compound  symmetry  method  correction by diffusion Monte Carlo to the cohesive energy [eV per atom]
rhombohedral Al4C3  R-3m  diffusion Monte Carlo on cohesion (with LDA's fixed nodes, against r²SCAN+rVV10)  -0.17
SiI2Cl  C2/m  diffusion Monte Carlo on cohesion (with LDA's fixed nodes, against r²SCAN)  0.05
Sb5B22N22H2Br7F2  P1  diffusion Monte Carlo on cohesion (with LDA's fixed nodes, against r²SCAN+rVV10)  -0.09
CaAs2  Pna21  diffusion Monte Carlo on cohesion (with LDA's fixed nodes, against r²SCAN)  -0.11